Within r²SCAN+rVV10, tetragonal magnesium gallium selenide (MgGa₂Se₄) (space group I4̄, #82) is found to have a volume of the unit cell (Z = 2) of 351.1 Å³. monoclinic Zr₂S₃Se (space group Pm, #6) was studied in vdW-DF-cx, where its volume of the unit cell equals 138.1 Å³ and its number of formula units Z equals 1. Within r²SCAN, La2BiAsO4Te2 (space group Amm2) is found to have a volume of the unit cell of 408.2 Å³ and a number of atoms in the cell of 20. tetragonal Cs₂KNiF₆ (space group I4/mmm, #139) was studied in r²SCAN+U, where its volume of the unit cell (Z = 2) equals 355.2 Å³ and its volume per atom equals 17.76 Å³. Within r²SCAN, tetragonal Cu₄GeO₄ (space group P4₂/n, #86) is found to have a volume of the unit cell (Z = 2) of 216.9 Å³. Within GGA-PBEsol, rhombohedral Li₇TaO₆ (space group R3, #146) is found to have a volume of the unit cell (hexagonal axes) of 384.3 Å³ and a number of formula units Z of 3. Within PBE+rVV10L, rhombohedral La₂LuInO₆ (space group R3, #146) is found to have a volume of the unit cell (hexagonal axes) of 464.0 Å³ and a number of formula units Z of 3. Within r²SCAN, tetragonal La₂RhIrGe₂ (space group P4̄m2, #115) is found to have a volume of the unit cell (6 atoms) of 132.6 Å³ and a volume per atom of 22.10 Å³. Within r²SCAN+rVV10, Mn5Si3-type Y₅Si₃ is found to have a volume of the unit cell of 392.8 Å³ and a number of formula units Z of 2. wurtzite aluminum antimonide was studied in LDA, where its volume of the unit cell (4 atoms) equals 113.7 Å³. Within r²SCAN, triclinic LiPtO(AsO₄) (space group P1̄, #2) is found to have a volume of the unit cell of 176.8 Å³ and a number of formula units Z of 2. monoclinic SrH₂CaO₂BrCl (space group Cm, #8) was studied in MACE-MPA-0 (machine-learned potential), where its volume of the unit cell (Z = 2) equals 312.3 Å³. Within SevenNet-0 (machine-learned potential), monoclinic K₃SiTe₃ (space group C2/m, #12) is found to have a volume of the unit cell (28 atoms) of 1096 Å³. Within r²SCAN, Sr2Ir3PtSi4 (space group P-4m2) is found to have a volume of the unit cell of 177.2 Å³ and a number of formula units Z of 1. cubic beryllium peroxide (BeO₂) (space group Pa3̄, #205) was studied in HSE, where its volume of the unit cell equals 77.29 Å³ and its number of atoms in the cell equals 12. Within PET-MAD-S 1.6+D3(BJ) (machine-learned potential), orthorhombic In₂NbVO₈ (space group Amm2, #38) is found to have a volume of the unit cell of 335.3 Å³ and a number of formula units Z of 2. Within r²SCAN, trigonal Pb₂SeTe (space group P3m1, #156) is found to have a volume of the unit cell of 160.2 Å³, a number of formula units Z of 1 and a volume per atom of 40.06 Å³. Within MACE-MPA-0 (machine-learned potential), tetragonal NaCaSb (space group P4/nmm, #129) is found to have a volume of the unit cell (Z = 2) of 202.3 Å³ and a volume per atom of 33.71 Å³. Within SCAN+rVV10, cubic Ta₃Mo (space group Fm3̄m, #225) is found to have a volume of the unit cell (Z = 4) of 269.8 Å³ and a volume per atom of 16.86 Å³. monoclinic Pb₃Mg₂S₅ (space group C2/m, #12) was studied in HSE, where its volume of the unit cell (Z = 2) equals 464.7 Å³ and its volume per atom equals 23.23 Å³. Within r²SCAN, BaSn (space group R-3m) is found to have a volume of the unit cell (hexagonal axes) of 251.7 Å³ and a number of atoms in the cell of 6. Within r²SCAN+rVV10, tetragonal RbF·2H₂O (space group I4/mcm, #140) is found to have a volume of the unit cell of 334.7 Å³, a number of formula units Z of 4 and a volume per atom of 10.46 Å³. Within GGA-PBEsol, B2 NiTi is found to have a volume of the unit cell of 26.21 Å³, a number of atoms in the cell of 2 and a volume per atom of 13.10 Å³. Within r²SCAN, WC-type molybdenum mononitride is found to have a volume of the unit cell of 20.14 Å³ and a number of atoms in the cell of 2.